First-principles data

Task: estimate the PET-OMAD-S+D3(BJ) (machine-learned potential) result for InGaY2N4 (R3m) (+3.6% uniaxial strain along [11-20]).
Answer: energy relative to the unstrained cell 6.877 meV/atom and uniaxial stress, positive in tension 3.739 GPa